First-principles data

## tin dioxide [No. 154]
PBE results
unit cell volume: 165.9 Å³
number of atoms in the cell: 9

## Ga₉Li₇S₁₆ [No. 1]
r2SCAN+rVV10 results
unit cell volume: 647.0 Å³
number of formula units Z: 1
volume per atom: 20.22 Å³